{"formula": "cesium sodium iron fluoride Cs2NaFeF6", "sg": "Fm-3m, No. 225", "xc": "HLE17", "largest atomic spin magnetic moment [μB]": 4.180}
{"formula": "aluminum phosphide (AlP)", "sg": "P4_2/mnm, No. 136", "case": "under uniaxial strain of +3% in the [001] direction", "xc": "DFT-HSE06", "theoretical direct gap Eg,dir [eV]": 2.116, "expt.": "unstrained AlP (F-43m): smallest direct gap 3.62 eV"}
{"formula": "GdYCu2O2S2", "sg": "P4mm, No. 99", "xc": "DFT-r2SCAN", "electric field gradient Vzz at Cu [×10²¹ V/m²]": 0.22, "Cu-site field-gradient asymmetry parameter": 0.45, "magnitude of e²qQ/h at the Cu site [MHz]": 1.15, "highest Cu NQR frequency [MHz]": 0.592, "electric field gradient Vzz at O [×10²¹ V/m²]": 1.19, "O-site field-gradient asymmetry parameter": 0.17}
{"formula": "KAlP4O12", "sg": "C2/m, No. 12", "case": "at 300 kelvin", "xc": "DFT-r2SCAN", "constant-volume heat capacity [MJ/(m³ K)]": 1.82}
{"formula": "yttrium rhodium indium silicide Y3Rh9In3Si2", "sg": "P-62m, No. 189", "xc": "DFT-r2SCAN", "plasma energy [eV]": 3.06, "root mean square (RMS) electron velocity on the Fermi surface [×10⁵ m/s]": 3.61, "bulk resistivity × electron mean free path [×10⁻¹⁶ Ω m²]": 20.8, "plasma frequency along the direction where it is lowest [eV]": 2.36, "ħω_p (max) [eV]": 4.12, "product of bulk resistivity and mean free path (ρ0λ) along the optimal axis [×10⁻¹⁶ Ω m²]": 11.3}
{"formula": "strontium ruthenium oxide Sr4Ru3O10", "sg": "I4/mmm, No. 139", "xc": "DFT-r2SCAN", "bulk resistivity times mean free path along the axis where the product is largest [×10⁻¹⁶ Ω m²]": 990, "transport spin polarisation [%]": -86}
{"formula": "Y3RhPt2In3", "sg": "P-62m", "xc": "DFT-r2SCAN", "absorption cross section per particle volume (C_abs/V) for a small sphere immersed in water, 400 to 700 nm [μm²/μm³]": 16, "absorption cross section per particle volume (C_abs/V) for a small sphere immersed in water, 700 to 1350 nm [μm²/μm³]": 8.0}
{"formula": "potassium erbium tin bromide KErSnBr6", "sg": "P312, No. 149", "xc": "r2SCAN+rVV10 shifted to the HSE06 gap", "remark": "4f levels left out", "absorption threshold for vertical transitions at α = 1 μm⁻¹ [eV]": 4.28, "theoretical onset energy in excess of the band gap Eg [eV]": 0.01, "absorption threshold for vertical transitions at α = 10 μm⁻¹ [eV]": 4.37, "α_direct at λ = 589 nm [per μm]": 0.00, "ideal solar cell efficiency η (thickness L = 0.5 μm, direct absorption) [%]": 0.0}
{"formula": "Cu2HgO4", "sg": "I41/a", "xc": "DFT-r2SCAN", "electron polaron coupling constant α": 0.650, "binding energy of the electron polaron [meV]": 19, "e⁻ polaron eff. mass [mₑ]": 1.1, "dimensionless Fröhlich hole–phonon coupling constant": 1.16, "polaron binding energy for holes [meV]": 34, "polaron-renormalised hole mass [mₑ]": 3.6}
{"formula": "GeTa2Te6", "sg": "C2/m, No. 12", "xc": "r2SCAN+rVV10", "theoretical density [g/cm^3]": 7.41, "energy above the convex hull of competing phases [meV/atom]": 132, "energy of cohesion [eV per atom]": 4.18, "total DOS at the Fermi energy [per eV per atom]": 0.46}
{"formula": "lithium hexafluorostannate (Li2SnF6)", "sg": "P-31m, No. 162", "xc": "the RPA on formation and cohesion (on r2SCAN's orbitals)", "RPA cohesive energy [eV per atom]": 4.10}
{"formula": "thallium tantalum sulfide Tl3TaS4", "sg": "I-43m, No. 217", "xc": "DFT-PBEsol", "lowest optical-branch frequency at the BZ center (negative for an imaginary mode) [1/cm]": 27.64, "average high-frequency dielectric constant": 7.258, "static refractive index n(0) averaged over directions": 2.694, "refractive index difference ne − no": 0.000}
{"formula": "intermetallic TiMo5", "sg": "C2/m, No. 12", "xc": "DFT-r2SCAN", "plasma energy [eV]": 6.02, "root mean square (RMS) electron velocity on the Fermi surface [×10⁵ m/s]": 6.26, "bulk resistivity × electron mean free path [×10⁻¹⁶ Ω m²]": 9.32, "plasma frequency along the direction where it is lowest [eV]": 5.87, "ħω_p (max) [eV]": 6.27, "product of bulk resistivity and mean free path (ρ0λ) along the optimal axis [×10⁻¹⁶ Ω m²]": 8.77}
{"formula": "alpha-silver antimony sulfide", "sg": "C2/c, No. 15", "case": "inner-shell 3d5/2 electrons of Sb atoms", "xc": "DFT-HSE06", "binding energy EB (E_VBM = 0) [eV]": 525.81}
{"formula": "Ti6AlC4", "sg": "Cmcm", "case": "(001) surface", "xc": "DFT-r2SCAN", "Ead of F using r²SCAN [eV]": -3.417}
{"formula": "AuAg2GeSe4", "sg": "I-4, No. 82", "case": "substitutional Sb impurity at the Ag site (Sb_Ag) (site 2 of 2), 1 out of 8", "xc": "OFR2", "remark": "doubtful: it includes the strain energy of another functional's geometry", "substitution energy E_sub [eV]": -0.07}